Calculated properties

1. Ca2CmTaO6 in #7: r²SCAN cell volume V (20 atoms) 266.8 Å³, volume per atom 13.34 Å³
2. C4N6 in Cmce: r²SCAN+rVV10 cell volume V (40 atoms) 532.8 Å³
3. Ti2MnFe in #225: r²SCAN (remark: doubtful) cell volume V (Z = 4) 207.5 Å³
4. Hg4SiO4 in #15: r²SCAN+rVV10 cell volume V 612.7 Å³, number of atoms in the cell 36, volume per atom 17.02 Å³
5. GaHf3N5 in P21/m: r²SCAN cell volume V (Z = 8) 910.1 Å³
6. Zr3N2 in #160: PBEsol cell volume V (hexagonal axes) 212.8 Å³, number of formula units Z 3
7. Ta2O5 in C2/m: r²SCAN+D3(BJ) cell volume V (Z = 2) 193.4 Å³, volume per atom 13.81 Å³
8. CaYAgZn in F-43m: r²SCAN+rVV10 cell volume V (Z = 4) 372.8 Å³, volume per atom 23.30 Å³